Task: estimate the DFT-r2SCAN result for Sc2PtAu6 (space group C2/m).
Answer: principal component of the electric field gradient at the scandium site 0.87 ×10²¹ V/m², η of the EFG at Sc 0.47, magnitude of C_Q(Sc) 4.64 MHz and position of the highest-frequency peak in the scandium NQR spectrum 0.971 MHz